DFT results

According to r²SCAN, Ni$_2$MgLa$_6$ (space group Immm, No. 71) has a states at the Fermi level of 0.82 per eV per atom.
At the r²SCAN level, BiCoLa$_4$ (space group C2/m, No. 12) shows a states at the Fermi level of 0.94 per eV per atom.
At the r²SCAN level, Mo$_5$Ta$_4$Hf (space group P4/mmm, No. 123) shows a states at the Fermi level of 0.88 per eV per atom.
According to r²SCAN, In$_5$Pt$_3$Sc$_2$ (space group Cmc2$_1$, No. 36) has a states at the Fermi level of 0.52 per eV per atom.
At the r²SCAN level, NbHfSi$_2$ (space group Pmc2$_1$, No. 26) shows a states at the Fermi level of 0.42 per eV per atom.
At the r²SCAN level, PtRhMg$_4$ (space group C2/m, No. 12) shows a states at the Fermi level of 0.28 per eV per atom.
At the r²SCAN level, Ga$_2$La$_5$ (space group Ibam, No. 72) shows a states at the Fermi level of 1.00 per eV per atom.
At the r²SCAN level, AlCu$_2$Mg$_2$ (space group Immm, No. 71) shows a states at the Fermi level of 0.29 per eV per atom.